Calculated properties

La₃MgCo (space group C2/m) | r²SCAN | imaginary part of the interband dielectric function at 3 eV 10 | imaginary part of the interband dielectric function at 5 eV 3.8
Tl₃YU₂Te₆ (space group C2/m) | r2SCAN+rVV10 | ΔE_f -0.97 eV atom⁻¹
MgAuSb (space group F-43m), (110) surface, 13.7 Å film | DFT-LDA | vacuum work function 4.26 eV
La₂Co₂Ge (space group C2/c) | r²SCAN | mean atomic volume 20.5 Å3/atom
amorphous Al56Si32Y7Sc5 oxide | r²SCAN (remark: a learned potential made the glass) | E_form -3.125 eV atom⁻¹
Fe₃GaB (space group C2/m) | r²SCAN | shear modulus μ 78.2 GPa | modulus of elasticity 202 GPa | Poisson's ratio (μ) 0.29 | density ρ 7.47 g/cm^3 | bulk modulus 163 GPa | universal anisotropy factor A_U 0.50
La₅RuIn (space group P4/mmm) | r²SCAN | plasma frequency ω_p 3.30 eV | RMS Fermi velocity 3.53 ×10⁵ m/s | figure of merit ρ_0λ 17.9 ×10⁻¹⁶ Ω m² | ω_p,min 3.17 eV | ω_p,max 3.36 eV | ρλ along the most favorable axis 17.6 ×10⁻¹⁶ Ω m²
RhAsSe (space group P2₁3), +1.5% biaxial strain parallel to (111), zero out-of-plane strain | PET-OMAD-S (machine-learned potential) | E_strained − E_unstrained 7.446 meV per atom | ⟨σ_∥⟩ (tension positive) 4.428 GPa
MgZn₂BeO₄ (space group I-42m), absolute temperature 600 K | r²SCAN | lattice thermal conductivity (κ_l) along [100] 13 W m-1 K-1 | LTC along the b-axis 13 W m-1 K-1 | lattice thermal conductivity κ_l in the c direction 11 W m-1 K-1
Ta2Cr3B4 (space group P21/c) | r²SCAN (remark: metallic, and in good metals electrons carry most of the heat) | Pugh's ratio B/G 1.37 | longitudinal sound velocity v_L 7.62 km s⁻¹ | S-wave velocity V_S 4.64 km s⁻¹ | mean sound velocity v_m 5.12 km s⁻¹ | Debye temperature 711 K | minimum phonon thermal conductivity 2.0 W m-1 K-1
MgPd6Ga8 (space group R-3), (10-11) surface, 11.8 Å film | r²SCAN | density of states N(E) averaged over approximately E_F ± 0.2 eV 0.284 states/eV per atom
ZrMo₂O₅ (space group P1) | r²SCAN | density ρ 5.99 g/cm^3 | formation energy with respect to competing phases 166 meV per atom | cohesive energy (E_coh) 6.32 eV atom⁻¹